Q: What does an independent-particle absorption spectrum (PBE, shifted to HSE06's gap) give for Ba3Er4O9 (space group R3, rhombohedral) (gap: HSE06, wavelength: 589, thickness: 500)?
A: The Abbe value is 38.7.